LaRhGe₂ (Cmcm) by phonons alone in r2SCAN, at 300 K => mean free path of electrons at 300 K in r2SCAN 5.0 nm